DFT-r2SCAN gives tetragonal TiFeNi6 in P4/mmm, no. 123 an energy above hull of 36 meV/atom, a cohesive energy of 4.92 eV/atom, a states at Fermi level of 0.59 per eV per atom, an unenhanced Sommerfeld coefficient of 11.04 mJ/(mol K²) and a density of 8.50 g/cm³.